Formula  Space group  Method  E_form [eV/atom]
Ca2Pt2Au  C2/c, #15  r2SCAN meta-GGA  -0.9